At the PET-OMAD-S (machine-learned potential) level, Y$_2$PtGa$_2$ (space group C2/m, no. 12) shows a unit cell volume of 415.9 Å³ and a number of atoms in the cell of 20.
According to B3LYP, hcp cadmium has a unit cell volume (2 atoms) of 49.02 Å³.